DFT results

HSE gives Ga1 Sc2 Zr1 [Pmm2, #25] a DOS near EF (about ±0.2 eV) of 0.519 states/eV per atom and a Fermi-surface average of vF of 3.374 10⁵ m/s. DFT-LDA predicts that Sb1 Sc1 Se1 [P4/nmm, #129] (uniaxial ε_[001] = +4.5%, ε⊥ = 0) has a DOS near EF (about ±0.2 eV) of 0.397 states/eV per atom, a strain energy of 15.77 meV atom⁻¹ and a uniaxial normal stress (compression negative) of 4.505 GPa. rev-vdW-DF2 predicts that the (101) Cu1 Li2 Sn2 surface [I4₁/amd, #141] (8.6 Å thick film) has a DOS near EF (about ±0.2 eV) of 0.348 states/eV per atom. rev-vdW-DF2 predicts that Pb5C4Ge [I-4m2] (+0.5% biaxial strain in the (001) plane) has a DOS near EF (about ±0.2 eV) of 0.159 states/eV per atom. vdW-DF predicts that Co2 Ni1 Pt1 [Pmma, #51] has a DOS near EF (about ±0.2 eV) of 1.067 states/eV per atom, a spin polarization near EF of -55.11 % and a maximum local spin moment of 1.702 μB. HSEsol gives Pt1 Te5 [P2/m, #10] (+2.25% [010]/[100] shear strain) a DOS near EF (about ±0.2 eV) of 0.132 states/eV per atom, a strain energy of 1.703 meV atom⁻¹ and a σ_shear of 0.912 GPa. DFT-LDA predicts that Ti2MoAl [P4/mmm] has a DOS near EF (about ±0.2 eV) of 0.652 states/eV per atom and a Fermi-surface average of vF of 3.611 10⁵ m/s. optPBE-vdW gives C1 In2 N1 Sc6 [P4/mmm, #123] (+0.75% [110]/[001] shear strain) a DOS near EF (about ±0.2 eV) of 0.395 states/eV per atom. HSE gives S3 Se1 Sn1 W1 [P3m1, #156] a DOS near EF (about ±0.2 eV) of 0.211 states/eV per atom. r²SCAN+SOC predicts that C4 Mo1 Nb3 [I4/mmm, #139] has a DOS near EF (about ±0.2 eV) of 0.418 states/eV per atom. r²SCAN+rVV10 gives S4 Se2 Ti1 V2 [P-3m1, #164] (at the lattice parameters of TiSn₂S₄Se₂) a DOS near EF (about ±0.2 eV) of 0.425 states/eV per atom, a spin polarization near EF of 75.79 % and a maximum local spin moment of 1.452 μB. GGA-PBEsol predicts that Al4 Ir1 Ni2 Pt1 [Pmm2, #25] has a DOS near EF (about ±0.2 eV) of 0.342 states/eV per atom. r²SCAN-L gives Al5 Cu3 Pt2 [P4/mmm, #123] (uniaxially strained by +3.6% along [110]) a DOS near EF (about ±0.2 eV) of 0.276 states/eV per atom. r²SCAN gives Au1 Ca1 Si1 [Pmma, #51] (remark: doubtful) a DOS near EF (about ±0.2 eV) of 0.273 states/eV per atom. DFT-LDA gives Cu1 Eu1 Ir1 Zn1 [R3m, #160] a DOS near EF (about ±0.2 eV) of 2.194 states/eV per atom, a Fermi-surface average of vF of 0.955 10⁵ m/s, a spin polarization near EF of 81.03 % and a maximum local spin moment of 6.606 μB. r²SCAN+D3(BJ) predicts that tantalum(IV) selenide [Fmm2, #42] ((010) in-plane biaxial strain of +2%, no out-of-plane cell relaxation) has a DOS near EF (about ±0.2 eV) of 0.809 states/eV per atom, a Fermi-surface average of vF of 2.591 10⁵ m/s, a strain energy of 12.09 meV atom⁻¹ and a mean in-plane normal stress in the tension-positive convention of 4.147 GPa. r²SCAN gives the (10-10) Ge2 Mn6 P1 surface [P-62m, #189] (16.4 Å thick film) a DOS near EF (about ±0.2 eV) of 0.335 states/eV per atom, a spin polarization near EF of -21.72 % and a maximum local spin moment of 3.749 μB. WC predicts that Ni1 Pd5 [P-62m, #189] has a DOS near EF (about ±0.2 eV) of 1.884 states/eV per atom, a spin polarization near EF of -58.89 % and a maximum local spin moment of 0.979 μB. GGA-PBEsol predicts that Ta2 Zr5 [I4/mmm, #139] has a DOS near EF (about ±0.2 eV) of 1.443 states/eV per atom, a Voigt–Reuss–Hill shear modulus of 33.63 GPa, a VRH Young's modulus of 91.48 GPa, a C11 of 159.7 GPa, a C12 of 89.75 GPa and a C13 of 95.35 GPa. HSE gives η-Ti₃N₂ a DOS near EF (about ±0.2 eV) of 0.258 states/eV per atom, a Voigt–Reuss–Hill shear modulus of 161.5 GPa, a VRH Young's modulus of 395.0 GPa, a C11 of 477.9 GPa, a C12 of 100.1 GPa and a C13 of 124.7 GPa. WC gives Ag1 Ba1 Ga1 Zn2 [Imm2, #44] a DOS near EF (about ±0.2 eV) of 0.511 states/eV per atom. r²SCAN+rVV10 gives Al1 Mo1 Nb1 [Imma, #74] a DOS near EF (about ±0.2 eV) of 0.670 states/eV per atom. GGA-PBEsol predicts that strontium [Im-3m, #229] (biaxial ε∥ = -0.75%, (111) plane) has a DOS near EF (about ±0.2 eV) of 1.110 states/eV per atom, a Fermi-surface average of vF of 2.907 10⁵ m/s, a strain energy of 1.217 meV atom⁻¹ and a mean in-plane normal stress in the tension-positive convention of -0.269 GPa. r²SCAN+rVV10 gives W3Pb [Pm-3n] (+1.5% biaxial strain in the (111) plane, other dimensions held) a DOS near EF (about ±0.2 eV) of 0.580 states/eV per atom, a strain energy of 12.57 meV atom⁻¹ and a mean in-plane normal stress in the tension-positive convention of 7.667 GPa.